Task: estimate the SevenNet-l3i5 (machine-learned potential) result for Ba<sub>4</sub>OSe<sub>3</sub> in #166.
Answer: V/N 33 Å3/atom

Task: estimate the r2SCAN result for a-CaTiLa (atomic ratio Ca:Ti:La = 64:26:10) (remark: a learned potential made the glass; the alloy has partly unmixed; this method failed its lab check).
Answer: total thermal conductivity κ<sub>tot</sub> at 600 K 10.1 W m-1 K-1

Task: estimate the r2SCAN on a learned potential's paths result for Ga vacancy (V<sub>Ga</sub>) diffusion in Ga<sub>4</sub>Ti<sub>2</sub>Sc in #139 (path: the easiest).
Answer: E<sub>m</sub> 0.81 eV

Task: estimate the r2SCAN result for aluminum iodate in #173 (temp. 300 K).
Answer: force from third-order IFCs as % of that from second-order IFCs at classical thermal displacements 15, percent 4-phonon contribution to τ⁻¹ of heat-carrying phonons 8 and coherences' conductivity κ<sub>C</sub> as a percentage of total lattice thermal conductivity 12

Q: What does r2SCAN give for NiCu3 in Pmmm?
A: The ρ(300 K) is 3 μΩ-cm.
In the lab, Cu0.75Ni0.25 (alloy, Fm-3m) shows a resistivity of 30.6 μΩ cm (polycrystal, 293 K, annealed, nominal composition).

Q: What does r2SCAN give for RbTi2(PO4)3 in R-3c?
A: The B<sub>0</sub> is 127 GPa.
When it is measured, the bulk modulus is 104 GPa (R-3c, single crystal, high-pressure single-crystal XRD).

Q: What does r2SCAN give for Ga<sub>6</sub>MnLa in #123?
A: The imaginary part of the interband dielectric function at 0.5 eV is 78, the imaginary part of the interband dielectric function at 0.75 eV is 50, the imaginary part of the interband dielectric function at 1 eV is 34, the imaginary part of the interband dielectric function at 1.25 eV is 34, the imaginary part of the interband dielectric function at 1.5 eV is 31 and the imaginary part of the interband dielectric function at 2 eV is 26.

Task: estimate the r2SCAN result for GaNi<sub>15</sub>Ti<sub>4</sub> in #123.
Answer: bulk resistivity times mean free path along the axis where the product is largest 84.2 ×10⁻¹⁶ Ω m² and charge-current spin polarization P<sub>j</sub> 5 %

Task: estimate the r2SCAN with HSE06 band edges result for Gd on Si(111) (remark: 4f levels left out).
Answer: n-type Schottky barrier 0.300 eV and p-type Schottky barrier 0.819 eV
In the lab, Gd on Si shows a Schottky barrier for electrons of 0.37 eV (n-type Si, contact is silicide formed by reaction of the metal).

Task: estimate the HSE06 result for Pu<sub>4</sub>CeO<sub>10</sub> in #139.
Answer: theoretical direct band gap 2.80 eV

Task: estimate the DD-r2SCANH with spin-orbit coupling result for Zn<sub>2</sub>MgP<sub>2</sub> in #164.
Answer: smallest vertical gap relative to the band gap E<sub>g</sub>, both from DD-r2SCANH 0.83 eV

Task: estimate the r2SCAN+rVV10 result for MgCaK<sub>2</sub>Sb<sub>2</sub> in #115.
Answer: Sb c-axis RMS displacement at 298 K 0.122 Å and r.m.s. amplitude of thermal vibration of Sb transverse to the c-axis at T = 298 K 0.115 Å

Task: estimate the r2SCAN + SOC result for FeTi<sub>5</sub>Sb<sub>3</sub> in #193.
Answer: orbital contribution to the Fe magnetic moment with spins oriented along the c axis 0.047 μ_B

Q: What does r2SCAN give for In<sub>2</sub>CuAgS<sub>4</sub> in #121?
A: The electric field gradient V<sub>zz</sub> at Ag is 0.32 ×10²¹ V/m², the quadrupole asymmetry parameter for silver is 0.00, the electric field gradient V<sub>zz</sub> at Cu is -1.87 ×10²¹ V/m², the quadrupole asymmetry parameter for copper is 0.00, the abs(C<sub>Q</sub>) for Cu is 9.96 MHz and the highest zero-field quadrupole resonance frequency of the Cu nuclei is 4.98 MHz.

Q: What does r2SCAN give for the (211) Fe<sub>5</sub>Si<sub>3</sub> surface in #229 (terminated by Fe<sub>3</sub>Si over Fe<sub>2</sub>Si<sub>2</sub>)?
A: The work function Φ is 4.3 eV.

Task: estimate the r2SCAN result for CrMg<sub>6</sub>S<sub>8</sub> in #225.
Answer: Cr 3d partial density of states at the Fermi level per eV per Cr atom 2.67 and S 3p partial density of states at the Fermi level per eV per S atom 0.91